Crystal & Space group & Method & Average distance from Cu to its 12 nearest neighbors [angstrom] & Average distance from Mn to its 12 nearest neighbors [angstrom] \\
\hline
Au8MnCu3 & C2/m & DFT-r2SCAN & 2.765 & 2.775 \\